Crystal; Space group; Method; Remark; Result
LuB; P21/m, monoclinic; MS-PBEl; -; cell volume V (4 atoms) 66.12 Å³
Fe2AlC; P63/mmc; r2SCAN; -; "conventional cell volume (Z = 2) 84.08 Å³; volume per atom 10.51 Å³"
starovaite (KCu5V3O13); -; r²SCAN+U; -; "unit cell volume (44 atoms) 529.8 Å³; volume per atom 12.04 Å³"
gittinsite (CaZrSi2O7); -; PBEsol; -; unit cell volume (Z = 2) 272.4 Å³
GaAsO4 (gallium arsenate); C2221, orthorhombic; r²SCAN+rVV10; -; "cell volume (24 atoms) 336.7 Å³; volume per atom 14.03 Å³"
Mg2Zn2S3Se; P3m1, trigonal; HSE06; -; "unit-cell volume 177.3 Å³; number of formula units Z 1"
GeC3; P-4m2, tetragonal; PBEsol; -; "unit cell volume 34.26 Å³; number of atoms in the cell 4"
YSc2N; R-3m, rhombohedral; MS-PBEl; -; unit cell volume (hexagonal axes, 12 atoms) 242.1 Å³
Co3Ag6Sn2Bi; P3m1; PBEsol; -; "unit-cell volume 203.6 Å³; number of formula units Z 1"
Co3Ag2Ru3; P3m1; HSE12s; "not the ground state; doubtful"; volume of the conventional unit cell (Z = 1) 118.4 Å³
ZrSi3O8; Fmm2, orthorhombic; rigid-ion Morse (force field); -; cell volume V (48 atoms) 1017 Å³
ZnY2Pd3; P4/mmm; SG4; -; volume of the unit cell (Z = 1) 110.7 Å³
Ca4U2O9; P-3c1, trigonal; r2SCAN; -; "unit cell volume 446.1 Å³; number of atoms in the cell 30"
BaNiCu; P-6m2, hexagonal; PBEsol; -; "cell volume V 66.13 Å³; number of formula units Z 1"
SrMgGe; P-6m2; PBEsol; -; volume of the conventional unit cell (Z = 1) 82.37 Å³
ordered ZrTaSi0.5Ge0.5; Imma, orthorhombic; HSE06; -; unit cell volume (24 atoms) 438.9 Å³
zinc-blende magnesium selenide; F-43m, cubic; HSE06; -; "unit cell volume (8 atoms) 211.4 Å³; volume per atom 26.43 Å³"
AgCuAl3; I4mm; PBEsol; -; volume of the conventional unit cell (10 atoms) 150.2 Å³
BaHfGeCl; R3m, rhombohedral; PBEsol; -; "cell volume (hexagonal axes) 307.1 Å³; number of formula units Z 3"
PbGeSe2; R-3m; r2SCAN; -; "volume of the conventional unit cell (hexagonal axes) 616.8 Å³; number of formula units Z 6; volume per atom 25.70 Å³"
TiIrZn2; F-43m; r2SCAN; -; "unit-cell volume 228.2 Å³; number of formula units Z 4"
SrTiPt2Sn; I-4m2, tetragonal; vdW-DF3-opt1; -; unit cell volume (Z = 2) 212.7 Å³
Sn4ZnS5; I4/mmm; PBEsol; -; "volume of the unit cell 460.7 Å³; number of atoms in the cell 20"
TaZn6Al; P4/mmm, tetragonal; PBEsol; -; "unit-cell volume (8 atoms) 116.1 Å³; volume per atom 14.52 Å³"